DFT results

## ordered ZnW₀.₅Mo₀.₅N₂ (P6̄m2, #187)
r2SCAN results
Raman shift of the strongest line: 501 cm^-1
integrated intensity of the strongest Raman line as a percentage of the total: 52
scattering efficiency per unit path length and solid angle of the strongest Raman peak: 2400 ×10⁻⁹ per cm per sr
differential Raman cross section per unit volume summed over all lines: 4700 ×10⁻⁹ per cm per sr
average electronic dielectric constant: 12.74

## Hg₄Zn₂S₃Se₃ (P3m1, #156), -2.25% equibiaxial strain in (0001)
r2SCAN results
a: 4.038 Å
c lattice constant: 21.03 Å
density ρ: 7.082 g cm⁻³
mean NN distance: 2.480 Å
smallest first-neighbour distance of sulfur: 2.310 Å
d_max from S to its first coordination shell: 2.551 Å